Simulation summary

When the Fd-3m MgAl2O4(110)/Fd-3m ZnAl2O4(110) heterojunction is calculated with r2SCAN+rVV10 with HSE06 band edges, the E_v(MgAl2O4) - E_v(ZnAl2O4) is -0.505 eV and the E_c(MgAl2O4) - E_c(ZnAl2O4) is 0.726 eV.
When P-4m2 InGaP2(100) [zincblende (110)] on Fd-3m Lu2Ti2O7(110) is calculated with r2SCAN+rVV10 with HSE06 band edges, the E_v(InGaP2) - E_v(Lu2Ti2O7) is 1.71 eV and the E_c(InGaP2) - E_c(Lu2Ti2O7) is -0.786 eV.
When the F-43m InP(100)/I-43m Li3NbO4(100) heterojunction, lattice match 2 is calculated with r2SCAN+rVV10 with HSE06 band edges, the E_v(InP) - E_v(Li3NbO4) is 3.16 eV and the E_c(InP) - E_c(Li3NbO4) is -0.941 eV.
When P43212 ZnP2(001) on Ama2 Sr2GeSe4(010) is calculated with r2SCAN+rVV10 with HSE06 band edges, the E_v(ZnP2) - E_v(Sr2GeSe4) is 0.45 eV and the E_c(ZnP2) - E_c(Sr2GeSe4) is -0.05 eV.
When P-4m2 InGaP2(001) [zincblende (100)] on F-43m AlAs(100), fit 2 is calculated with HSE06 (remark: not checked against measurements), the E_v(InGaP2) - E_v(AlAs) is 0.15 eV and the E_c(InGaP2) - E_c(AlAs) is -0.03 eV.
We ran r2SCAN+rVV10 with HSE06 band edges on the Pmn2_1 Ag3PS4(010)/R-3m CaCN2(11-20) heterojunction and found that its E_v(Ag3PS4) - E_v(CaCN2) is 0.91 eV and its E_c(Ag3PS4) - E_c(CaCN2) is -1.65 eV.
We ran r2SCAN+rVV10 with HSE06 band edges on the Pbcn AlTaO4(001)/P4_2/mnm GeO2(100) heterojunction and found that its E_v(AlTaO4) - E_v(GeO2) is -0.547 eV and its E_c(AlTaO4) - E_c(GeO2) is 0.686 eV.
When F-43m ZnS(110) on Pnnm RuAs2(010) is calculated with r2SCAN+rVV10 with HSE06 band edges, the E_v(ZnS) - E_v(RuAs2) is -0.60 eV and the E_c(ZnS) - E_c(RuAs2) is 1.80 eV.
We ran r2SCAN+rVV10 with HSE06 band edges on the P4_12_12 TeO2(101)/P-4m2 HgCdTe2(001) [zincblende (100)] heterojunction and found that its E_v(TeO2) - E_v(HgCdTe2) is -1.86 eV and its E_c(TeO2) - E_c(HgCdTe2) is 1.83 eV.
We ran r2SCAN+rVV10 with HSE06 band edges on the I-42d CuGaS2(110)/F-43m CuCl(110) heterojunction (remark: this method missed its lab check) and found that its E_v(CuGaS2) - E_v(CuCl) is -0.03 eV and its E_c(CuGaS2) - E_c(CuCl) is -0.21 eV.
When the Pnma PbBr2(001)/F-43m InP(111)A heterojunction, lattice match 2 is calculated with r2SCAN+rVV10 with HSE06 band edges, the E_v(PbBr2) - E_v(InP) is -1.82 eV and the E_c(PbBr2) - E_c(InP) is 0.314 eV.
When the Pnma Sr3GeO(100)/I4/mcm BaTe2(112) heterojunction is calculated with r2SCAN+rVV10 with HSE06 band edges, the E_v(Sr3GeO) - E_v(BaTe2) is 0.92 eV and the E_c(Sr3GeO) - E_c(BaTe2) is 0.50 eV.
We ran r2SCAN+rVV10 with HSE06 band edges on the P-3m1 SrMg2Sb2(0001)/R-3 CaSnO3(0001) heterojunction and found that its E_v(SrMg2Sb2) - E_v(CaSnO3) is 4.55 eV and its E_c(SrMg2Sb2) - E_c(CaSnO3) is 1.04 eV.
We ran r2SCAN+rVV10 with HSE06 band edges on P63/mmc GaS(0001) on P-3m1 CaZn2As2(0001) and found that its E_v(GaS) - E_v(CaZn2As2) is -1.85 eV and its E_c(GaS) - E_c(CaZn2As2) is -0.79 eV.
We ran r2SCAN+rVV10 with HSE06 band edges on the I4/mmm Th2N2Te(101)/F-43m GaAs(110) heterojunction, lattice match 2 and found that its E_v(Th2N2Te) - E_v(GaAs) is 0.458 eV and its E_c(Th2N2Te) - E_c(GaAs) is 1.20 eV.
When Ia-3 Y2O3(110) on Fm-3m PbS(110) is calculated with r2SCAN+rVV10 with HSE06 band edges, the E_v(Y2O3) - E_v(PbS) is -2.32 eV and the E_c(Y2O3) - E_c(PbS) is 2.91 eV.
We ran r2SCAN+rVV10 with HSE06 band edges on the Pnma LaAsTe(001)/Fm-3m BaO(100) heterojunction and found that its E_v(LaAsTe) - E_v(BaO) is 1.99 eV and its E_c(LaAsTe) - E_c(BaO) is -0.78 eV.
We ran r2SCAN+rVV10 with HSE06 band edges on the Pnma SrH2(100)/C2/m As2Te3(001) heterojunction and found that its E_v(SrH2) - E_v(As2Te3) is -1.76 eV and its E_c(SrH2) - E_c(As2Te3) is 1.78 eV.
When the Pnma YScO3(110)/R-3 MgTiO3(01-12) heterojunction is calculated with r2SCAN+rVV10 with HSE06 band edges, the E_v(YScO3) - E_v(MgTiO3) is 0.70 eV and the E_c(YScO3) - E_c(MgTiO3) is 1.74 eV.
When the R-3c TeO3(0001)/P6_3/mmc MoSe2(0001) heterojunction is calculated with r2SCAN+rVV10 with HSE06 band edges, the E_v(TeO3) - E_v(MoSe2) is -2.93 eV and the E_c(TeO3) - E_c(MoSe2) is -1.19 eV.
When Fm-3m Mg2Sn(111) on Fm-3m Xe(111) is calculated with r2SCAN+rVV10 with HSE06 band edges, the E_v(Mg2Sn) - E_v(Xe) is 4.73 eV and the E_c(Mg2Sn) - E_c(Xe) is -2.20 eV.
We ran r2SCAN+rVV10 with dielectric-dependent hybrid r2SCAN band edges on the F-43m AlAs(110)/I-42d CuAlSe2(110) heterojunction and found that its E_v(AlAs) - E_v(CuAlSe2) is 0.17 eV.
We ran r2SCAN+rVV10 with HSE06 band edges on Cmcm SnSe(010) on Pm-3m BaZrO3(100), fit 2 and found that its E_v(SnSe) - E_v(BaZrO3) is 2.65 eV and its E_c(SnSe) - E_c(BaZrO3) is -1.54 eV.
We ran r2SCAN+rVV10 with HSE06 band edges on Cm InGa3N4(010) [wurtzite (11-20)] on Cm AlGa3N4(010) [wurtzite (11-20)] and found that its E_v(InGa3N4) - E_v(AlGa3N4) is 0.45 eV and its E_c(InGa3N4) - E_c(AlGa3N4) is -1.10 eV.
When the F-43m SiGe(110)/I-42d CuAlSe2(110) heterojunction is calculated with r2SCAN+rVV10 with dielectric-dependent hybrid r2SCAN band edges (remark: not checked against measurements), the E_v(SiGe) - E_v(CuAlSe2) is 1.21 eV.
When the I4/mmm SnF4(001)/I4_1/a BaMoO4(001) heterojunction is calculated with r2SCAN+rVV10 with HSE06 band edges, the E_v(SnF4) - E_v(BaMoO4) is -4.50 eV and the E_c(SnF4) - E_c(BaMoO4) is -4.48 eV.
We ran r2SCAN+rVV10 with HSE06 band edges on Fm-3m RbBr(110) on Pm-3m CsBr(110) and found that its E_v(RbBr) - E_v(CsBr) is -0.623 eV and its E_c(RbBr) - E_c(CsBr) is -0.829 eV.
We ran r2SCAN+rVV10 with HSE06 band edges on F-43m SiGe(110) on Pnnm FeAs2(010) and found that its E_v(SiGe) - E_v(FeAs2) is 0.48 eV and its E_c(SiGe) - E_c(FeAs2) is 0.16 eV.
We ran r2SCAN+rVV10 with HSE06 band edges on the Pna2_1 BiInO3(010)/Fd-3m MgRh2O4(110) heterojunction and found that its E_v(BiInO3) - E_v(MgRh2O4) is -0.78 eV.
We ran r2SCAN+rVV10 with HSE06 band edges on the Fm-3m NaBr(100)/Fm-3m AgBr(100) heterojunction and found that its E_v(NaBr) - E_v(AgBr) is -1.35 eV and its E_c(NaBr) - E_c(AgBr) is 2.05 eV.
When the P-31m Li2ZrF6(10-10)/Pca2_1 HfO2(110) heterojunction is calculated with r2SCAN+rVV10 with HSE06 band edges, the E_v(Li2ZrF6) - E_v(HfO2) is -3.94 eV and the E_c(Li2ZrF6) - E_c(HfO2) is -1.00 eV.
We ran r2SCAN+rVV10 with HSE06 band edges on the Pm-3m KNiF3(100)/Pm-3m BaSnO3(100) heterojunction and found that its E_v(KNiF3) - E_v(BaSnO3) is -1.44 eV and its E_c(KNiF3) - E_c(BaSnO3) is 2.22 eV.